r2SCAN+rVV10 run on KTh₂Ga₂Ge₂N₂ (R-3m, rhombohedral) finished: density = 6.50 g/cm³, energy above competing phases = 25 meV/atom, cohesive energy = 5.12 eV/atom, states at Fermi level = 0.10 per eV per atom
r2SCAN+rVV10 run on CdGeBi2 (I-42d) finished: density = 7.32 g/cm³
PBEsol run on MnFe5Al4 (P4/mmm) (remark: doubtful) finished: density = 6.518 g/cm³, mean distance to the nearest neighbour = 2.428 Å, lattice constant a = 2.815 Å, lattice constant c = 14.21 Å, mean distance from the Mn site to its 8 nearest neighbours = 2.391 Å
r2SCAN run on PdCu₂Zn₈ (Imm2, orthorhombic) finished: density = 8.26 g/cm³
r2SCAN+U run on NiHfAsO₆ (P4₂nm, tetragonal) finished: density = 7.18 g/cm³
r2SCAN+rVV10 run on Te5S (C2) finished: density = 5.68 g/cm³, energy above competing phases = 25 meV/atom, cohesive energy = 2.57 eV/atom
r2SCAN run on SrAg₃GaSe₄ (Fdd2, orthorhombic) finished: density = 6.21 g/cm³, energy above competing phases = 38 meV/atom, cohesive energy = 3.37 eV/atom
r2SCAN+rVV10 run on amorphous hafnium scandium aluminum oxide (Hf₀.₆₂Sc₀.₂₄Al₀.₁₄O₁.₈₁) (remark: a learned potential made the glass) finished: density = 7.533 g/cm³, Young's modulus = 143.921 GPa, mean coordination of the cations = 6.033, mean bond length = 2.075 Å, formation energy = -3.677 eV/atom
r2SCAN+rVV10 run on SrSn₃Te₄ (P4/mmm, tetragonal) finished: density = 5.96 g/cm³, energy above competing phases = 28 meV/atom, cohesive energy = 3.49 eV/atom
r2SCAN+rVV10 run on amorphous yttrium zirconium hafnium tantalum oxide (Y₀.₆₅Zr₀.₁₉Hf₀.₁Ta₀.₀₆O₁.₇₀₅) (remark: a learned potential made the glass) finished: density = 5.89 g/cm³
r2SCAN run on Ga₃Rh₅O₁₂ (P1, triclinic) finished: density = 7.67 g/cm³, energy above competing phases = 59 meV/atom, cohesive energy = 4.78 eV/atom
r2SCAN run on Y₂TaPd₉ (P4/mmm, tetragonal) finished: density = 11.07 g/cm³, energy above competing phases = -6 meV/atom, cohesive energy = 5.19 eV/atom, states at Fermi level = 0.13 per eV per atom
r2SCAN run on Zn₂As₂O₇ (C2/m, monoclinic) finished: density = 4.99 g/cm³, energy above competing phases = 10 meV/atom, cohesive energy = 4.07 eV/atom
HSE06 run on CsBaSb (P4/nmm, tetragonal) finished: density = 4.058 g/cm³, mean distance to the nearest neighbour = 3.588 Å, lattice constant a = 5.993 Å, lattice constant c = 8.931 Å, mean distance from Ba to its 4 nearest neighbours = 3.486 Å
HSE06 run on Cd2SeS (P3m1), 1 + 1 superlattice finished: density = 5.119 g/cm³, mean distance to the nearest neighbour = 2.580 Å, lattice constant a = 4.257 Å, lattice constant c = 6.942 Å, mean distance from Se to its 4 nearest neighbours = 2.642 Å, mean distance from S to its 4 nearest neighbours = 2.571 Å
r2SCAN+D3(BJ) run on ZrTe₂ (Pa-3, cubic) finished: density = 6.372 g/cm³, mean distance to the nearest neighbour = 2.921 Å, lattice constant a = 7.121 Å, shortest distance from Zr to another atom = 2.921 Å [measured: ZrTe2 (P-3m1): density 6.38 g/cm³]